With r²SCAN+rVV10, we obtain for Ga<sub>2</sub>AlP<sub>3</sub>HCl [C2/m, monoclinic] a unit-cell volume (Z = 12) of 1929 Å³.

With r²SCAN, we obtain for AlHf<sub>3</sub>N<sub>5</sub> [Pnma, orthorhombic] a unit cell volume of 447.5 Å³ and a number of formula units Z of 4.

With r²SCAN, we obtain for CoIrGa2 [Fm-3m] a unit-cell volume of 208.5 Å³ and a number of atoms in the cell of 16.

With PET-OMat-S (machine-learned potential), we obtain for RuCoPdSi<sub>6</sub> [Imm2, orthorhombic] a unit cell volume (Z = 2) of 260.9 Å³.

Calculations on TiNbSi<sub>4</sub> [F222, orthorhombic] with PBE yield a unit cell volume of 347.8 Å³, a number of atoms in the cell of 24 and a volume per atom of 14.49 Å³.

With r²SCAN+rVV10, we obtain for Sr<sub>15</sub>LaBi<sub>12</sub>Br<sub>4</sub> [Im-3m, cubic] a unit cell volume of 2401 Å³, a number of formula units Z of 2 and a volume per atom of 37.51 Å³.

With PBE+D3(BJ), we obtain for CdSnO2 [P4mm] a volume of the unit cell (4 atoms) of 68.11 Å³.

With vdW-DF-cx, we obtain for defect chalcopyrite CdIn2Te4 [I-4] a unit cell volume of 485.5 Å³ and a number of formula units Z of 2.

With PET-OMat-S (machine-learned potential), we obtain for PbGeAs<sub>2</sub> [P-4m2, tetragonal] a unit cell volume (4 atoms) of 120.1 Å³.

With r²SCAN+rVV10, we obtain for Mg3TeSe2 [Cmc21] a conventional cell volume of 679.2 Å³ and a number of formula units Z of 4.

Calculations on Ga<sub>3</sub>AlN<sub>4</sub> [Pmc2<sub>1</sub>, orthorhombic] with GFN1-xTB (tight binding) yield a unit-cell volume of 204.9 Å³ and a number of formula units Z of 2.

With r²SCAN+rVV10, we obtain for K<sub>3</sub>LiI<sub>4</sub> [R3m, rhombohedral] a unit cell volume (hexagonal axes) of 1006 Å³, a number of formula units Z of 3 and a volume per atom of 41.90 Å³.

With PBEsol, we obtain for NbRh [P4/mmm] a cell volume of 30.66 Å³ and a number of atoms in the cell of 2.

Calculations on Nb6WFe [Amm2] with PET-OMat-S (machine-learned potential) yield a unit cell volume (16 atoms) of 273.1 Å³ and a volume per atom of 17.07 Å³.

With HSE06, we obtain for BiOF [Ccc2, orthorhombic] a volume of the unit cell of 748.1 Å³ and a number of formula units Z of 8.

Calculations on LiFeAlSi [F-43m, cubic] with r²SCAN yield a unit-cell volume of 190.7 Å³ and a number of atoms in the cell of 16.